DFT results

Ag$_{2}$IrCu$_{21}$ in P2/m was studied in PBEsol, where its mean Ag–neighbor distance (12 nearest neighbors) equals 2.634 Å and its mean Ir–neighbor distance (12 nearest neighbors) equals 2.614 Å.